First-principles data

At the r2SCAN+rVV10 level, K5InI6 in C2/m shows a theoretical direct band gap with SOC of 3.55 eV. At the r2SCAN+rVV10 level, KLiICl in P3m1 shows a theoretical direct band gap with SOC of 4.77 eV. According to r2SCAN+rVV10, Sn2P2S6 in C2/m has a theoretical direct band gap with SOC of 1.38 eV. According to r2SCAN, Ba2MgWN4 in Pmmn has a theoretical direct band gap with SOC of 1.81 eV. According to r2SCAN+rVV10, ordered Hg0.5Zn0.5Cl in I4/mcm has a theoretical direct band gap with SOC of 0.81 eV. At the r2SCAN+rVV10 level, PbN2Cl2 in C2/m shows a theoretical direct band gap with SOC of 3.49 eV. According to r2SCAN+rVV10, HgGe2Br4 in Cm has a theoretical direct band gap with SOC of 1.95 eV. At the r2SCAN+rVV10 level, LiGa4I5 in I4 shows a theoretical direct band gap with SOC of 1.86 eV. At the r2SCAN+rVV10 level, C8H8F4I2N2 in P21/c shows a theoretical direct band gap with SOC of 3.82 eV. According to r2SCAN, MgZrIrIn in F-43m has a theoretical direct band gap with SOC of 1.48 eV. At the r2SCAN+rVV10 level, Ag2ZrTe3 in P21/m shows a theoretical direct band gap with SOC of 0.37 eV. According to r2SCAN, PbAsF5 in P1 has a theoretical direct band gap with SOC of 4.60 eV.